Task: estimate the rVV10 result for Co2AlSi [Fm-3m] (spins ferromagnetic).
Answer: c$_{44}$ 122.7 GPa, largest local magnetic moment (spin contribution) 0.627 μB, Voigt-Reuss-Hill Poisson ratio ν$_{VRH}$ 0.283, polycrystalline longitudinal sound velocity 7.240 km s⁻¹, polycrystalline shear wave velocity 3.982 km s⁻¹ and θ$_{D}$ from elastic constants 591.0 K

Q: What does SevenNet-l3i5 (machine-learned potential) give for intermetallic Cd$_{4}$Pd$_{2}$GaAl [P$\bar{6}$m2]?
A: The c$_{44}$ is 11.43 GPa, the Voigt-Reuss-Hill Poisson ratio ν$_{VRH}$ is 0.411, the polycrystalline longitudinal sound velocity is 3.533 km s⁻¹, the polycrystalline shear wave velocity is 1.370 km s⁻¹ and the θ$_{D}$ from elastic constants is 173.3 K.

Q: What does MACE-MPA-0 (machine-learned potential) give for intermetallic CoNiCu$_{3}$ [R3m]?
A: The c$_{44}$ is 56.38 GPa, the Voigt-Reuss-Hill Poisson ratio ν$_{VRH}$ is 0.307, the polycrystalline longitudinal sound velocity is 5.283 km s⁻¹, the polycrystalline shear wave velocity is 2.788 km s⁻¹ and the θ$_{D}$ from elastic constants is 411.6 K.

Q: What does PET-OMat-S (machine-learned potential) give for intermetallic WRuIr$_{2}$ [P4/mmm]?
A: The c$_{44}$ is 249.6 GPa, the Voigt-Reuss-Hill Poisson ratio ν$_{VRH}$ is 0.245, the polycrystalline longitudinal sound velocity is 5.583 km s⁻¹, the polycrystalline shear wave velocity is 3.245 km s⁻¹ and the θ$_{D}$ from elastic constants is 438.4 K.